First-principles data

Formula	Space group	Method	Result
SrAuAs	P63/mmc	HSE06	unit cell volume 149.2 Å³; number of formula units Z 2
cubic perovskite KNbO$_{3}$	-	PBEsol	volume of the unit cell 63.35 Å³; number of formula units Z 1
IrPdMg2	Fm-3m	vdW-DF2	unit cell volume (Z = 4) 263.2 Å³
HfCu$_{4}$Ag	#216	r²SCAN	unit cell volume (Z = 4) 328.8 Å³
FeCo$_{2}$Pt	#47	EAM (force field)	cell volume 47.25 Å³; number of formula units Z 1
GdIr3	Pm-3m	PBEsol	unit cell volume (4 atoms) 64.90 Å³; volume per atom 16.22 Å³
InScGaAlO$_{6}$	#146	PBEsol	unit cell volume (hexagonal axes, 30 atoms) 317.7 Å³
Pt4ZnO8	R-3m	PBEsol	volume of the conventional unit cell (hexagonal axes, Z = 3) 506.6 Å³
NaAlS$_{2}$	#166	PET-OMAD-S (machine-learned potential)	volume of the unit cell (hexagonal axes) 213.1 Å³; number of formula units Z 3
Na$_{2}$PdC$_{2}$	#164	r2SCAN+rVV10	cell volume V 88.00 Å³; number of formula units Z 1
Ni$_{3}$Sb	#221	PBEsol	unit cell volume 49.92 Å³; number of formula units Z 1
Ra2PbWO6	C2/m	r²SCAN	unit cell volume (Z = 2) 334.6 Å³
C$_{10}$Br$_{8}$N$_{2}$	#14	r2SCAN+D3(BJ)	unit cell volume 831.6 Å³; number of atoms in the cell 40; volume per atom 20.79 Å³
WPd$_{2}$Ag	#123	PBEsol	conventional cell volume (Z = 1) 60.80 Å³
CoNi3Sn2	P-3m1	r²SCAN	volume of the unit cell (Z = 1) 80.81 Å³
NaKAuP	#40	LDA	unit-cell volume 372.0 Å³; number of formula units Z 4